DFT results

formula & space group & theory & remark & result \\
\hline
CSe$_{2}$ & P4$_{2}$/mnm & HSE06+D3 & doubtful: it relaxed to a cell whose proportions differ from the given one's by over 8% & conventional cell volume (6 atoms) 213.9 Å³; volume per atom 35.65 Å³ \\
Sr2MnMoO6 & P21/c & r2SCAN & - & conventional cell volume 253.8 Å³; number of formula units Z 2 \\
NaPu(HF2)2F2 & P21/c & r2SCAN & - & conventional cell volume (20 atoms) 256.2 Å³ \\
LuYCr$_{2}$O$_{8}$ & F222 & r2SCAN+U & - & conventional cell volume 618.7 Å³; number of atoms in the cell 48 \\
Sr$_{2}$Ru$_{3}$RhSi$_{4}$ & P$\bar{4}$m2 & r2SCAN & - & conventional cell volume (10 atoms) 182.4 Å³ \\
Au$_{3}$Zn & R$\bar{3}$m & LDA & - & conventional cell volume (hexagonal axes, Z = 3) 191.1 Å³; volume per atom 15.93 Å³ \\
YAl$_{2}$ & Fd$\bar{3}$m & PBEsol & - & conventional cell volume 475.9 Å³; number of atoms in the cell 24 \\
HfPdAs & P-62m & AM05 & - & conventional cell volume 150.1 Å³; number of formula units Z 3; volume per atom 16.68 Å³ \\
NiAuAl$_{2}$ & P3m1 & optB88-vdW & - & conventional cell volume 61.27 Å³; number of formula units Z 1; volume per atom 15.32 Å³ \\
ZrTaV$_{4}$ & F$\bar{4}$3m & HSE06 & - & conventional cell volume (24 atoms) 369.9 Å³ \\
Y4GeCBi & Cmcm & r2SCAN & - & conventional cell volume (28 atoms) 706.7 Å³ \\
Pb$_{2}$MgF$_{6}$ & P$\bar{3}$m1 & SevenNet-0 (machine-learned potential) & - & conventional cell volume (Z = 1) 139.9 Å³ \\